DFT results

Q: What does r²SCAN+rVV10 give for the AgGaS2(110)/Si(110) interface?
A: The separation work is 1.65 J m⁻², the d_min (film–substrate) is 2.17 angstrom and the interfacial dipole energy is -0.191 eV.

Task: estimate the r²SCAN+rVV10 result for the Fe3Si(100)/BaZrN2(001) interface (remark: this method failed a lab check: work of separation).
Answer: separation work 1.88 J m⁻²